Crystal & Symmetry & Theory & Remark & Result \\
\hline
In3PAsSb & P3m1 & r2SCAN & - & cell volume 178.3 Å³; number of formula units Z 1 \\
Ti$_{2}$GeH & I4/mcm & r2SCAN & - & conventional cell volume 200.0 Å³; number of formula units Z 4; volume per atom 12.50 Å³ \\
In$_{2}$GaAlS$_{6}$ & P$\bar{6}$m2 & SevenNet-l3i5 (machine-learned potential) & - & unit cell volume 215.2 Å³; number of atoms in the cell 10; volume per atom 21.52 Å³ \\
Ta$_{6}$RhIr$_{5}$ & Immm & r2SCAN & - & volume of the conventional unit cell 379.0 Å³; number of atoms in the cell 24 \\
FrSeO$_{2}$F & P2$_{1}$/m & r2SCAN & doubtful: the cell isn't fully relaxed & cell volume 242.1 Å³; number of formula units Z 2; volume per atom 24.21 Å³ \\
ScHfPdPt & F$\bar{4}$3m & r2SCAN & - & unit-cell volume (16 atoms) 287.4 Å³ \\
Hg$_{2}$GePbBi$_{4}$ & I$\bar{4}$ & r2SCAN+SOC & - & conventional cell volume 608.1 Å³; number of formula units Z 2; volume per atom 38.01 Å³ \\
HgBi$_{2}$ & P6/mmm & PET-OMAD-S (machine-learned potential) & - & cell volume V 86.35 Å³; number of formula units Z 1 \\
body-centered cubic Zn & - & r2SCAN & - & volume of the unit cell (2 atoms) 28.86 Å³; volume per atom 14.43 Å³ \\
Pb2ZrTiO6 & Amm2 & PET-OMat-S (machine-learned potential) & - & cell volume V (20 atoms) 286.7 Å³ \\
Y$_{6}$GeTe$_{3}$Se$_{2}$ & C2/m & PBEsol & - & volume of the unit cell 621.0 Å³; number of formula units Z 2 \\
AgInS2 & R-3m & r2SCAN & - & unit cell volume (hexagonal axes) 239.3 Å³; number of formula units Z 3; volume per atom 19.94 Å³ \\
HfNb$_{2}$TaC$_{4}$ & R3m & r2SCAN & - & volume of the unit cell (hexagonal axes) 275.7 Å³; number of formula units Z 3; volume per atom 11.49 Å³ \\
NaAgSc$_{2}$O$_{4}$ & P$\bar{3}$m1 & r2SCAN+rVV10 & - & cell volume (Z = 1) 100.5 Å³; volume per atom 12.56 Å³ \\
Rb$_{2}$CdSi & Cmcm & PBEsol & - & cell volume 567.8 Å³; number of atoms in the cell 16 \\
ScPt$_{2}$Ga & I$\bar{4}$m2 & r2SCAN & - & unit cell volume (Z = 2) 127.9 Å³ \\